ordered ZrSe0.5S0.5 (No. 74) by PET-OMAD-S (machine-learned potential) → unit cell volume (16 atoms) 295.5 Å³
high-temperature tetragonal NbPO5 by DFT (PBE) → volume of the conventional unit cell (14 atoms) 176.1 Å³, volume per atom 12.58 Å³